Calculated properties

hafnon (HfSiO₄), fluorine–nitrogen complex (FO–NO) by HSE06 => metastable trap level Et − Ev (4+/3+) 0.21 eV, metastable trap depth Ec − Et (4+/3+) 7.03 eV, metastable trap level Et − Ev (0/-) 6.74 eV, metastable trap depth Ec − Et (0/-) 0.50 eV